DFT results

We ran r2SCAN on monoclinic AcGaO₅Ti [C2/c] and found that its electron band mass is 1.60 m₀. When tetragonal BrF₂ISr₂ [P4mm] is calculated with r²SCAN+rVV10, the electron band mass is 0.52 m₀. When monoclinic B₄Ba₇S₁₃ [C2/c] is calculated with r²SCAN+rVV10, the electron band mass is 3.20 m₀. We ran r²SCAN+D3(BJ) on 1T-Se₂Sn (-0.75% (101̄0) biaxial strain) and found that its electron band mass is 0.32 m₀. As measured, unstrained Se2Sn (trigonal, P-3m1) has an electron mass of 0.4 m_e.